Simulation summary

crystal; space group; method; result
InFBrI; R3m; HSE06+D3; volume of the unit cell (hexagonal axes, 12 atoms) 303.7 Å³
ZnGeN2; P21/c, #14; PBEsol; cell volume V (16 atoms) 192.8 Å³
AgBi2Te4; R-3m; r2SCAN+rVV10; cell volume (hexagonal axes, 21 atoms) 653.9 Å³
BaMn2O3; Immm; HSE06; "unit cell volume 169.1 Å³; number of atoms in the cell 12; volume per atom 14.09 Å³"